Simulation summary

With r²SCAN+rVV10, we obtain for CuPtMo₂S₆ (copper platinum molybdenum sulfide) in C222₁, No. 20 a volume of the conventional unit cell (Z = 16) of 2784 Å³ and a volume per atom of 17.40 Å³.

With r²SCAN+rVV10, we obtain for KAcTi2O6 in R3m a conventional cell volume (hexagonal axes, 30 atoms) of 363.3 Å³.

Calculations on C14 GdRu₂ with DFT (r2SCAN) yield a unit cell volume (Z = 4) of 216.2 Å³.

With DFT (PBEsol), we obtain for In2PBi in I-42d a cell volume V (16 atoms) of 491.4 Å³.

With r²SCAN+D4, we obtain for AgTaO₃ (silver tantalum oxide) in R3c, No. 161 a unit-cell volume (hexagonal axes, 30 atoms) of 360.9 Å³ and a volume per atom of 12.03 Å³.

Calculations on CsTiTa2S6 in P63/mcm with DFT (r2SCAN) yield a volume of the unit cell of 533.6 Å³ and a number of formula units Z of 2.

With PBE+U, we obtain for FeNiBi₂O₈ (iron nickel bismuth oxide) in Imm2, No. 44 a unit cell volume (Z = 2) of 301.0 Å³ and a volume per atom of 12.54 Å³.

Calculations on Mg5TeSe3S in P1 with DFT (r2SCAN) yield a unit cell volume (10 atoms) of 268.4 Å³ and a volume per atom of 26.84 Å³.

Calculations on paramontroseite VO₂ with DFT (r2SCAN) yield a volume of the conventional unit cell of 128.3 Å³, a number of formula units Z of 4 and a volume per atom of 10.69 Å³.

With r²SCAN+D4, we obtain for Zn₂(TeO₃)Cl₂ in P2₁/c, No. 14 a volume of the conventional unit cell (32 atoms) of 616.6 Å³.

With PET-MAD-S 1.6 (machine-learned potential), we obtain for AuInTe₂ (gold indium telluride) in P3m1, No. 156 a cell volume of 135.7 Å³ and a number of formula units Z of 1.

Calculations on the Ag-Ni-Sn compound AgNi₂Sn₄ in R3̄m, No. 166 with DFT (PBEsol) yield a volume of the unit cell (hexagonal axes) of 407.6 Å³, a number of atoms in the cell of 21 and a volume per atom of 19.41 Å³.

With revPBE+D3, we obtain for the Sc-Pb compound Sc₅Pb₃ in P6₃/mcm, No. 193 a conventional cell volume (Z = 2) of 371.4 Å³ and a volume per atom of 23.21 Å³.

With r²SCAN+D3(BJ), we obtain for C₆H₆Se₆ in P2₁/c, No. 14 a volume of the unit cell (Z = 2) of 547.1 Å³.

Calculations on Rh₃RuO₆ (rhodium ruthenium oxide) in R3, No. 146 with DFT (r2SCAN) yield a conventional cell volume (hexagonal axes, 30 atoms) of 318.3 Å³ and a volume per atom of 10.61 Å³.

Calculations on In₂Al₄Sb₃As₃ in P3m1, No. 156 with PET-OMat-S (machine-learned potential) yield a unit cell volume of 344.5 Å³ and a number of atoms in the cell of 12.

Calculations on SnGeO₄ in C2/m, No. 12 with DFT (r2SCAN) yield a cell volume of 487.2 Å³ and a number of formula units Z of 4.

With PET-MAD-S 1.6 (machine-learned potential), we obtain for Hf₂V₂C₃N in R3̄m, No. 166 a volume of the conventional unit cell (hexagonal axes, Z = 3) of 252.9 Å³.

With DFT (PBE), we obtain for B2 CoAl in Pm-3m a unit cell volume of 23.32 Å³ and a number of formula units Z of 1.

Calculations on the Zr-Co-Al compound ZrCo₃Al₂ in P4/mmm, No. 123 with DFT (PBEsol) yield a cell volume (Z = 1) of 75.82 Å³ and a volume per atom of 12.64 Å³.

With rev-vdW-DF2, we obtain for CuC₂N₃ in Cmcm, No. 63 a cell volume (24 atoms) of 321.9 Å³ and a volume per atom of 13.41 Å³.

With r²SCAN+rVV10, we obtain for BaB2PbO6 in R-3 a unit-cell volume (hexagonal axes) of 406.7 Å³ and a number of atoms in the cell of 30.

Calculations on ScSe2 in C2/m with HSE03 yield a unit cell volume of 256.4 Å³, a number of atoms in the cell of 12 and a volume per atom of 21.37 Å³.

With PET-OMat-S (machine-learned potential), we obtain for Ti₃NiSi₄ (titanium nickel silicide) in Pm, No. 6 a unit cell volume of 113.8 Å³ and a number of formula units Z of 1.